Computed values

At the PBEsol level, InGa2B2As5 in R3m (at 3 GPa) shows a volume per atom of 19 Å³/atom.